Calculated properties

Ti9SnO20 in C2/m was studied in HSE06 hybrid DFT, where its volume of the conventional unit cell (Z = 2) equals 630.0 Å³.
Sr3Co2O5(OH)2·2H2O in C2 was studied in r2SCAN+U+rVV10, where its cell volume V (Z = 2) equals 423.2 Å³.
Within r2SCAN meta-GGA, tetragonal ruthenium gallium aluminum germanide Ru4GaAl4Ge in P4mm is found to have a volume of the unit cell of 136.4 Å³ and a number of atoms in the cell of 10.
tetragonal Nb2Ti2GeSi in P4mm was studied in HSE06 hybrid DFT, where its cell volume equals 95.13 Å³ and its number of formula units Z equals 1.
Within DFT (PBEsol), NiIn3 in Immm is found to have a cell volume V (8 atoms) of 164.2 Å³.
Within DFT (PBE), trigonal indium scandium nitride InSc2N3 in P3m1 is found to have a conventional cell volume (6 atoms) of 89.99 Å³ and a volume per atom of 15.00 Å³.
rocksalt quicklime in Fm-3m was studied in r2SCAN+D3(BJ), where its unit cell volume equals 108.8 Å³ and its number of atoms in the cell equals 8.
cubic perovskite SrTaO3 in Pm-3m was studied in AM05, where its unit cell volume equals 65.19 Å³ and its number of formula units Z equals 1.
monoclinic Cd2SeSO6 in Pm was studied in DFT (PBEsol), where its unit cell volume (10 atoms) equals 131.0 Å³.
tetragonal SrMg9Ag2 intermetallic in I41/amd was studied in r2SCAN meta-GGA, where its unit cell volume (48 atoms) equals 1118 Å³.
La4PtNiPd2 in Pmm2 was studied in PET-OMat-S (machine-learned potential), where its conventional cell volume (8 atoms) equals 200.6 Å³.
Within LAK, Rb2ZrF6 in P-3m1 is found to have a cell volume V (Z = 1) of 151.0 Å³ and a volume per atom of 16.78 Å³.
orthorhombic Tl2CeSbS4 in Imma was studied in r2SCAN+rVV10, where its unit cell volume equals 850.6 Å³ and its number of formula units Z equals 4.
Within DFT-LDA, monoclinic KNaHOCl in Pm is found to have a unit cell volume (10 atoms) of 164.1 Å³ and a volume per atom of 16.41 Å³.
Ca6In2O in Fm-3m was studied in vdW-DF3-opt1, where its cell volume V (Z = 4) equals 945.8 Å³ and its volume per atom equals 26.27 Å³.
Within PBE+U, hexagonal RbCrGeO4 in P63 is found to have a unit cell volume of 254.7 Å³ and a number of formula units Z of 2.